Calculated properties

Q: What does perturbation theory (r2SCAN) give for Zn2AuInTe4 (Pc, #7) (temperature: 300, bands: hse06, carriers: electrons, doping: 19)?
A: The high-frequency dielectric constant ε∞ used in the AMSET calculation is 9.7.

Q: What does perturbation theory (r2SCAN) give for SrGa4Se7 (Pmn21)?
A: The high-frequency dielectric constant ε∞ used in the AMSET calculation is 6.3.

Q: What does perturbation theory (r2SCAN) give for ordered Hg0.5Cd0.5Te (I-42d, #122) (temperature: 600, bands: hse06, carriers: holes, doping: 19)?
A: The high-frequency dielectric constant ε∞ used in the AMSET calculation is 10.8.